Calculated properties

In experiments on GaAs0.5Sb0.5 (alloy, F-43m), the band gap is 0.81 eV. We ran HSE on Ga2SbAs (space group P3m1) (3 + 3 superlattice) and found that its computed bandgap energy is 0.0 eV.